1. Th2CoNiSi4 in Amm2: r2SCAN R(450 nm) 48 %, R(550 nm) 51 %, R(633 nm) 52 %, R(650 nm) 52 %
2. LaPt2SbAs in P4/nmm: r2SCAN R(450 nm) 48 %, R(550 nm) 47 %, R(633 nm) 46 %, R(650 nm) 47 %